compound; symmetry; method; result
cubic AuPdNb₆; Pm3̄, #200; DFT-r2SCAN; "L* (CIELAB colour) 85; a* -1; CIE 1976 a,b chroma 1"
La2Pd4GaSb3; P-4m2; DFT-r2SCAN; "L* (CIELAB colour) 73; a* -2; b* value 6; CIE 1976 a,b chroma 6"